DFT results

* TaNb2B4 (space group Immm): PBEsol ρ 9.48 g/cc, density of states at the Fermi energy 0.28 per eV per atom